{"compound": "WMoMnB2", "space_group": "Cmmm", "method": "DFT (PBEsol)", "volume of the conventional unit cell [Å³]": 207.6, "number of formula units Z": 4, "volume per atom [Å³]": 10.38}
{"compound": "Ta2NbRu", "space_group": "Fm-3m", "method": "rMS-RPBEl", "unit cell volume [Å³]": 263.5, "number of formula units Z": 4}
{"compound": "TaPtSe2Te2", "space_group": "P-3m1", "method": "rVV10", "unit cell volume (6 atoms) [Å³]": 151.9}
{"compound": "LaRh3", "space_group": "Pm-3m", "method": "r2SCAN meta-GGA", "unit cell volume (4 atoms) [Å³]": 69.44, "volume per atom [Å³]": 17.36}
{"compound": "CuInSn2O6", "space_group": "R3", "method": "BEEF-vdW", "unit cell volume (hexagonal axes) [Å³]": 392.6, "number of formula units Z": 3}
{"compound": "KRhSe2", "space_group": "R-3m", "method": "WC", "cell volume V (hexagonal axes, 12 atoms) [Å³]": 268.6, "volume per atom [Å³]": 22.39}
{"compound": "In8N5Sb3", "space_group": "Pm", "method": "PET-MAD-S 1.6 (machine-learned potential)", "volume of the unit cell (16 atoms) [Å³]": 364.9}
{"compound": "Cs2Ag2Br3Cl3", "space_group": "Fmm2", "method": "DFT (PBEsol)", "conventional cell volume [Å³]": 1152, "number of formula units Z": 4}